First-principles data

r²SCAN+rVV10 run on glassy silicon germanium calcium oxide (Si₀.₅₅Ge₀.₃₄Ca₀.₁₁O₁.₈₉) (remark: a learned potential made the glass) finished: vibrational entropy (300 K) = 1.98 k_B per atom, zero-point energy (ZPE) = 91.9 meV per atom
r²SCAN+rVV10 run on glassy Se-Ga-Ge (26 at.% Ga and 25 at.% Ge, balance Se) (remark: a learned potential made the glass) finished: vibrational entropy (300 K) = 4.59 k_B per atom, zero-point energy (ZPE) = 27.9 meV per atom
r²SCAN run on amorphous Fe53Co34Zr13 (remark: a learned potential made the glass; some cells are partly ordered) finished: vibrational entropy (300 K) = 3.72 k_B per atom, zero-point energy (ZPE) = 34.8 meV per atom
r²SCAN+rVV10 run on glassy hafnium silicon aluminum yttrium oxide (Hf₀.₄₅Si₀.₃₄Al₀.₁₁Y₀.₁O₁.₈₉₅) (remark: a learned potential made the glass) finished: vibrational entropy (300 K) = 2.12 k_B per atom, zero-point energy (ZPE) = 81.9 meV per atom
r²SCAN run on amorphous Fe46Co38B16 (remark: a learned potential made the glass) finished: vibrational entropy (300 K) = 3.09 k_B per atom, zero-point energy (ZPE) = 47.1 meV per atom
r²SCAN+rVV10 run on glassy Te-Ge-As (33 at.% Ge and 17 at.% As, balance Te) (remark: a learned potential made the glass) finished: vibrational entropy (300 K) = 5.38 k_B per atom, zero-point energy (ZPE) = 22.3 meV per atom
r²SCAN+rVV10 run on glassy Te-Sb-Ge (36 at.% Sb and 10 at.% Ge, balance Te) (remark: a learned potential made the glass) finished: vibrational entropy (300 K) = 5.97 k_B per atom, zero-point energy (ZPE) = 17.7 meV per atom
r²SCAN+rVV10 run on glassy zirconium tantalum aluminum oxide (Zr₀.₅₇Ta₀.₂₇Al₀.₁₆O₂.₀₅₅) (remark: a learned potential made the glass) finished: vibrational entropy (300 K) = 2.21 k_B per atom, zero-point energy (ZPE) = 72.4 meV per atom
r²SCAN+rVV10 run on glassy Ga₃Se₇ (remark: a learned potential made the glass) finished: vibrational entropy (300 K) = 4.76 k_B per atom, zero-point energy (ZPE) = 27.4 meV per atom
r²SCAN+rVV10 run on glassy Si-N-O (43 at.% N and 10 at.% O, balance Si, 2.877 g/cm3) (remark: a learned potential made the glass) finished: vibrational entropy (300 K) = 1.36 k_B per atom, zero-point energy (ZPE) = 103 meV per atom
r²SCAN+rVV10 run on amorphous Ga9Ge7Te84 (remark: a learned potential made the glass) finished: vibrational entropy (300 K) = 5.92 k_B per atom, zero-point energy (ZPE) = 18.4 meV per atom
r²SCAN+rVV10 run on glassy Te-Sb-Ge (34 at.% Sb and 29 at.% Ge, balance Te) (remark: a learned potential made the glass) finished: vibrational entropy (300 K) = 5.56 k_B per atom, zero-point energy (ZPE) = 20.4 meV per atom
r²SCAN+rVV10 run on glassy Al-Sr-O (cation ratio Al:Sr = 95:5) (remark: a learned potential made the glass) finished: vibrational entropy (300 K) = 1.62 k_B per atom, zero-point energy (ZPE) = 89.5 meV per atom
r²SCAN+rVV10 run on glassy Te-Ge-Si (12 at.% Ge and 8 at.% Si, balance Te) (remark: a learned potential made the glass) finished: vibrational entropy (300 K) = 5.74 k_B per atom, zero-point energy (ZPE) = 21.1 meV per atom
r²SCAN+rVV10 run on glassy Te-Ge-As-S (40 at.% Ge, 10 at.% As and 7 at.% S, balance Te) (remark: a learned potential made the glass) finished: vibrational entropy (300 K) = 5.16 k_B per atom, zero-point energy (ZPE) = 24.1 meV per atom
r²SCAN+rVV10 run on amorphous Ge44Sb21S23Se12 (remark: a learned potential made the glass) finished: vibrational entropy (300 K) = 4.51 k_B per atom, zero-point energy (ZPE) = 30.0 meV per atom
r²SCAN+rVV10 run on glassy zinc aluminum indium tin oxide (Zn₀.₃₂Al₀.₃₁In₀.₂₈Sn₀.₀₉O₁.₃₈₅) (remark: a learned potential made the glass) finished: vibrational entropy (300 K) = 2.38 k_B per atom, zero-point energy (ZPE) = 70.3 meV per atom
r²SCAN+rVV10 run on glassy silicon boron aluminum oxide (Si₀.₆₇B₀.₁₉Al₀.₁₄O₁.₈₃₅) (remark: a learned potential made the glass; the cells have voids) finished: vibrational entropy (300 K) = 1.70 k_B per atom, zero-point energy (ZPE) = 107 meV per atom
r²SCAN+rVV10 run on glassy SiLaAlON (23.6 at.% Si, 10.2 at.% La, 6.9 at.% Al, 32.7 at.% O and 26.7 at.% N) (remark: a learned potential made the glass) finished: vibrational entropy (300 K) = 1.85 k_B per atom, zero-point energy (ZPE) = 92.3 meV per atom
r²SCAN+rVV10 run on amorphous Si72N28 at 2.377 g/cm³ (remark: a learned potential made the glass) finished: vibrational entropy (300 K) = 1.90 k_B per atom, zero-point energy (ZPE) = 80.4 meV per atom
r²SCAN run on a-Co-Fe-Hf (15 at.% Fe and 11 at.% Hf, balance Co) (remark: a learned potential made the glass) finished: vibrational entropy (300 K) = 3.75 k_B per atom, zero-point energy (ZPE) = 34.6 meV per atom
r²SCAN+rVV10 run on glassy HfLuON (26.1 at.% Hf, 14.7 at.% Lu, 29.6 at.% O and 29.6 at.% N) (remark: a learned potential made the glass) finished: vibrational entropy (300 K) = 2.71 k_B per atom, zero-point energy (ZPE) = 63.4 meV per atom
r²SCAN+rVV10 run on glassy SiBON (31 at.% Si, 3.4 at.% B, 62.3 at.% O and 3.3 at.% N) (remark: a learned potential made the glass) finished: vibrational entropy (300 K) = 1.62 k_B per atom, zero-point energy (ZPE) = 108 meV per atom
r²SCAN run on amorphous Fe90Ta10 (remark: a learned potential made the glass) finished: vibrational entropy (300 K) = 3.69 k_B per atom, zero-point energy (ZPE) = 35.3 meV per atom
r²SCAN+rVV10 run on glassy Si₀.₆₇₇C₀.₃₂₃:H (35 at.% H, 1.864 g/cm3) (remark: a learned potential made the glass; the alloy has partly unmixed) finished: vibrational entropy (300 K) = 1.48 k_B per atom, zero-point energy (ZPE) = 139 meV per atom
r²SCAN+rVV10 run on glassy niobium aluminum lanthanum oxide (Nb₀.₃₇Al₀.₃₅La₀.₂₈O₁.₈₇) (remark: a learned potential made the glass) finished: vibrational entropy (300 K) = 2.31 k_B per atom, zero-point energy (ZPE) = 72.8 meV per atom
r²SCAN+rVV10 run on amorphous Ge17S50Te33 (remark: a learned potential made the glass) finished: vibrational entropy (300 K) = 4.56 k_B per atom, zero-point energy (ZPE) = 33.6 meV per atom
r²SCAN+rVV10 run on glassy Se-Si (17 at.% Si, balance Se) (remark: a learned potential made the glass) finished: vibrational entropy (300 K) = 4.77 k_B per atom, zero-point energy (ZPE) = 32.2 meV per atom
r²SCAN+rVV10 run on glassy SiZrBON (28 at.% Si, 6.6 at.% Zr, 1.8 at.% B, 47.1 at.% O and 16.5 at.% N) (remark: a learned potential made the glass) finished: vibrational entropy (300 K) = 1.66 k_B per atom, zero-point energy (ZPE) = 101 meV per atom
r²SCAN+rVV10 run on glassy aluminum silicon hafnium zirconium oxide (Al₀.₆₅Si₀.₁₆Hf₀.₁Zr₀.₀₉O₁.₆₇₅) (remark: a learned potential made the glass) finished: vibrational entropy (300 K) = 1.74 k_B per atom, zero-point energy (ZPE) = 88.8 meV per atom
r²SCAN+rVV10 run on glassy C:H (40 at.% H, 2.467 g/cm3) (remark: a learned potential made the glass; the glass is under strong stress) finished: vibrational entropy (300 K) = 0.397 k_B per atom, zero-point energy (ZPE) = 240 meV per atom
r²SCAN+rVV10 run on glassy SiN₀.₁₇₆ (2.255 g/cm3) (remark: a learned potential made the glass) finished: vibrational entropy (300 K) = 2.24 k_B per atom, zero-point energy (ZPE) = 67.4 meV per atom